DFT results

Crystal	Symmetry	Case	Method	Result
AlNbVO6	P4_2nm, no. 102	-	r2SCAN+U	density 4.87 g/cm³
CaPb2Br6	R-3m, no. 166	-	r2SCAN+rVV10	mean electron effective mass 0.44 m_e
Bi2P4O13(001) slab	C2/c, no. 15	terminated by BiO over 2 O, from the bulk band edges	r2SCAN	surface ionization energy 7.0 eV
Hf4Co4SnSb3	P-43m	-	r2SCAN	shear modulus 69 GPa; Young's modulus 181 GPa
Sc2Pb	P4/nmm, no. 129	-	OFR2	volume 24 Å³/atom
LiSmO2	P21/c	-	r2SCAN	volume 12 Å³/atom
C28H20Cl6FeN4	P-1	-	r2SCAN+rVV10	shear modulus 6.2 GPa; Young's modulus 16.0 GPa; Poisson ratio 0.29; density 1.72 g/cm³; hydrostatic bulk modulus 12.4 GPa; universal anisotropy index 1.4
NaCa2SbBr8	P2/m, no. 10	-	r2SCAN+rVV10	electron mass (along [101]) 0.27 m_e; electron mass (at 4° from [10−1]) 4.1 m_e
Cu3TaTe4	P-43m	-	r2SCAN+rVV10	bulk modulus 38 GPa
MnAlF5	Cmcm, no. 63	-	r2SCAN+U	net magnetic moment 0.0 μB/atom
Y2WCoSi2C	Cm, no. 8	-	r2SCAN	plasma frequency 2.50 eV; rms Fermi velocity 2.58 ×10⁵ m/s; resistivity times mean free path 21.7 ×10⁻¹⁶ Ω m²; lowest plasma frequency 2.28 eV; highest plasma frequency 2.69 eV; resistivity times mean free path along best axis 19.6 ×10⁻¹⁶ Ω m²
Y2CoIrAl	Imm2	-	r2SCAN	mean field temperature 168 K; Curie Weiss temperature 168 K